Calculated properties

crystal & space group & method & result \\
\hline
C$_{12}$H$_{8}$Br$_{2}$MnN$_{4}$ & Pnnm & r²SCAN+rVV10 & absolute value of eQV_zz/h at the bromine nucleus 83.6 MHz; highest ν$_{NQR}$(Br) 41.8 MHz \\
Cl$_{2}$Cs$_{6}$HI$_{3}$ & C2/m & r²SCAN+rVV10 & absolute value of eQV_zz/h at the chlorine nucleus 1.31 MHz; highest ν$_{NQR}$(Cl) 0.656 MHz \\
Bi$_{2}$CsRbSr$_{2}$ & P4mm & r²SCAN+rVV10 & absolute value of eQV_zz/h at the rubidium nucleus 2.76 MHz; highest ν$_{NQR}$(Rb) 1.38 MHz; electric field gradient (EFG) V$_{zz}$ at strontium nuclei 2.84 ×10²¹ V/m²; η of the EFG at Sr 0.06; absolute value of eQV_zz/h at the strontium nucleus 20.9 MHz; highest ν$_{NQR}$(Sr) 3.49 MHz \\
CuGaIn & Pmmm & r2SCAN & absolute value of eQV_zz/h at the indium nucleus 59.7 MHz; highest ν$_{NQR}$(In) 9.80 MHz; electric field gradient (EFG) V$_{zz}$ at gallium nuclei -6.73 ×10²¹ V/m²; η of the EFG at Ga 0.40; absolute value of eQV_zz/h at the gallium nucleus 27.8 MHz; highest ν$_{NQR}$(Ga) 14.3 MHz \\
CrKO$_{5}$P$_{2}$S$_{2}$ & C2 & r2SCAN & absolute value of eQV_zz/h at the chromium nucleus 9.77 MHz; highest ν$_{NQR}$(Cr) 4.92 MHz; electric field gradient (EFG) V$_{zz}$ at phosphorus nuclei 5.20 ×10²¹ V/m²; η of the EFG at P 0.50; electric field gradient (EFG) V$_{zz}$ at sulfur nuclei 15.8 ×10²¹ V/m²; η of the EFG at S 0.66 \\
RbMgPuSe3 & Cmcm & r²SCAN+rVV10 & absolute value of eQV_zz/h at the magnesium nucleus 5.97 MHz; highest ν$_{NQR}$(Mg) 1.77 MHz \\
Ba$_{2}$KO$_{12}$Os$_{3}$ & R$\bar{3}$m & r2SCAN & absolute value of eQV_zz/h at the barium nucleus 32.3 MHz; highest ν$_{NQR}$(Ba) 16.2 MHz \\
burpalite (CaF$_{2}$Na$_{2}$O$_{7}$Si$_{2}$Zr) & - & r2SCAN & absolute value of eQV_zz/h at the zirconium nucleus 18.9 MHz; highest ν$_{NQR}$(Zr) 5.10 MHz \\
BaCa$_{2}$MoN$_{4}$ & Pmn2$_{1}$ & r2SCAN & absolute value of eQV_zz/h at the calcium nucleus 1.87 MHz; highest ν$_{NQR}$(Ca) 0.386 MHz; electric field gradient (EFG) V$_{zz}$ at molybdenum nuclei 4.92 ×10²¹ V/m²; η of the EFG at Mo 0.16; absolute value of eQV_zz/h at the molybdenum nucleus 2.62 MHz; highest ν$_{NQR}$(Mo) 0.781 MHz \\
La$_{3}$Mg$_{2}$Sc & P4/mmm & r2SCAN & absolute value of eQV_zz/h at the magnesium nucleus 1.39 MHz; highest ν$_{NQR}$(Mg) 0.417 MHz \\
Au$_{2}$HfSc & P4/mmm & r2SCAN & absolute value of eQV_zz/h at the hafnium nucleus 483 MHz; highest ν$_{NQR}$(Hf) 104 MHz \\
BiCdCl$_{6}$Cs & P312 & r²SCAN+rVV10 & absolute value of eQV_zz/h at the chlorine nucleus 16.0 MHz; highest ν$_{NQR}$(Cl) 8.62 MHz \\
CuNb$_{2}$Te$_{4}$ & C2/m & r2SCAN & absolute value of eQV_zz/h at the niobium nucleus 30.8 MHz; highest ν$_{NQR}$(Nb) 5.06 MHz \\
Mg$_{2}$Pd$_{9}$Ti & P4/mmm & r2SCAN & absolute value of eQV_zz/h at the titanium nucleus 2.11 MHz; highest ν$_{NQR}$(Ti) 0.452 MHz \\
Ni$_{2}$Sc$_{2}$Zn & P4/mbm & r2SCAN & absolute value of eQV_zz/h at the nickel nucleus 19.8 MHz; highest ν$_{NQR}$(Ni) 9.97 MHz; electric field gradient (EFG) V$_{zz}$ at zinc nuclei 5.25 ×10²¹ V/m²; η of the EFG at Zn 0.00; absolute value of eQV_zz/h at the zinc nucleus 15.5 MHz; highest ν$_{NQR}$(Zn) 4.65 MHz \\
CaIr2Ge2 & I4/mmm & r2SCAN & absolute value of eQV_zz/h at the germanium nucleus 18.1 MHz; highest ν$_{NQR}$(Ge) 3.02 MHz \\
ClO$_{2}$SbV & P2$_{1}$/m & r²SCAN+U & absolute value of eQV_zz/h at the antimony nucleus 441 MHz; highest ν$_{NQR}$(Sb) 123 MHz; electric field gradient (EFG) V$_{zz}$ at chlorine nuclei 9.20 ×10²¹ V/m²; η of the EFG at Cl 0.03; absolute value of eQV_zz/h at the chlorine nucleus 18.2 MHz; highest ν$_{NQR}$(Cl) 9.09 MHz \\
Hf3In3Al2 & P-62m & r2SCAN & absolute value of eQV_zz/h at the indium nucleus 144 MHz; highest ν$_{NQR}$(In) 23.7 MHz; electric field gradient (EFG) V$_{zz}$ at aluminum nuclei 0.60 ×10²¹ V/m²; η of the EFG at Al 0.00; absolute value of eQV_zz/h at the aluminum nucleus 2.14 MHz; highest ν$_{NQR}$(Al) 0.643 MHz \\
Mg$_{3}$Pd$_{2}$RuSn$_{3}$ & P$\bar{6}$2m & r2SCAN & absolute value of eQV_zz/h at the ruthenium nucleus 119 MHz; highest ν$_{NQR}$(Ru) 35.7 MHz; electric field gradient (EFG) V$_{zz}$ at palladium nuclei 4.18 ×10²¹ V/m²; η of the EFG at Pd 0.00; absolute value of eQV_zz/h at the palladium nucleus 66.7 MHz; highest ν$_{NQR}$(Pd) 20.0 MHz \\
AsPdZr$_{4}$ & P4/mcc & r2SCAN & absolute value of eQV_zz/h at the arsenic nucleus 134 MHz; highest ν$_{NQR}$(As) 67.2 MHz \\
C$_{26}$H$_{28}$Cl$_{2}$CuN$_{4}$Se$_{4}$ & P$\bar{1}$ & r²SCAN+rVV10 & absolute value of eQV_zz/h at the chlorine nucleus 25.3 MHz; highest ν$_{NQR}$(Cl) 12.8 MHz \\
Fe$_{3}$V$_{2}$Zn & P4/mmm & r2SCAN & absolute value of eQV_zz/h at the zinc nucleus 4.92 MHz; highest ν$_{NQR}$(Zn) 1.47 MHz \\
Y2FeZn & P4/mmm & r2SCAN & absolute value of eQV_zz/h at the zinc nucleus 4.81 MHz; highest ν$_{NQR}$(Zn) 1.44 MHz \\
CaScRh2 & P4/mmm & r2SCAN & absolute value of eQV_zz/h at the scandium nucleus 4.66 MHz; highest ν$_{NQR}$(Sc) 0.998 MHz; electric field gradient (EFG) V$_{zz}$ at rhodium nuclei 0.85 ×10²¹ V/m²; η of the EFG at Rh 0.00 \\
ClGdO$_{4}$S & P2$_{1}$/c & r2SCAN & absolute value of eQV_zz/h at the sulfur nucleus 3.10 MHz; highest ν$_{NQR}$(S) 1.61 MHz; electric field gradient (EFG) V$_{zz}$ at chlorine nuclei -8.45 ×10²¹ V/m²; η of the EFG at Cl 0.54; absolute value of eQV_zz/h at the chlorine nucleus 16.7 MHz; highest ν$_{NQR}$(Cl) 8.74 MHz \\
BaLaMgNbO$_{6}$ & F$\bar{4}$3m & r2SCAN & absolute value of eQV_zz/h at the oxygen nucleus 2.02 MHz; highest ν$_{NQR}$(O) 0.606 MHz \\
InPd$_{4}$Sn$_{3}$Sr$_{2}$ & P$\bar{4}$m2 & r2SCAN & absolute value of eQV_zz/h at the indium nucleus 48.4 MHz; highest ν$_{NQR}$(In) 8.07 MHz \\
CsGe$_{2}$I$_{7}$Rb$_{2}$ & C2/m & r²SCAN+rVV10 & absolute value of eQV_zz/h at the rubidium nucleus 3.68 MHz; highest ν$_{NQR}$(Rb) 1.84 MHz; electric field gradient (EFG) V$_{zz}$ at germanium nuclei 1.21 ×10²¹ V/m²; η of the EFG at Ge 0.51; absolute value of eQV_zz/h at the germanium nucleus 5.72 MHz; highest ν$_{NQR}$(Ge) 0.933 MHz \\
Ga2 H8 K1 Rb1 & R$\bar{3}$ & r2SCAN & absolute value of eQV_zz/h at the potassium nucleus 0.723 MHz; highest ν$_{NQR}$(K) 0.361 MHz; electric field gradient (EFG) V$_{zz}$ at gallium nuclei 0.63 ×10²¹ V/m²; η of the EFG at Ga 0.00; absolute value of eQV_zz/h at the gallium nucleus 2.60 MHz; highest ν$_{NQR}$(Ga) 1.30 MHz \\
K2CuCrS4 & Fddd & r²SCAN+rVV10 & absolute value of eQV_zz/h at the copper nucleus 15.3 MHz; highest ν$_{NQR}$(Cu) 7.79 MHz; electric field gradient (EFG) V$_{zz}$ at chromium nuclei -2.15 ×10²¹ V/m²; η of the EFG at Cr 0.32; absolute value of eQV_zz/h at the chromium nucleus 7.81 MHz; highest ν$_{NQR}$(Cr) 3.97 MHz \\
BaCaSn$_{3}$ & P4$_{2}$/mmc & r2SCAN & absolute value of eQV_zz/h at the calcium nucleus 2.02 MHz; highest ν$_{NQR}$(Ca) 0.433 MHz \\
In$_{2}$MgS$_{4}$ & I$\bar{4}$2m & r²SCAN+rVV10 & absolute value of eQV_zz/h at the indium nucleus 9.49 MHz; highest ν$_{NQR}$(In) 1.58 MHz; electric field gradient (EFG) V$_{zz}$ at sulfur nuclei -9.79 ×10²¹ V/m²; η of the EFG at S 0.59; absolute value of eQV_zz/h at the sulfur nucleus 16.4 MHz; highest ν$_{NQR}$(S) 8.68 MHz \\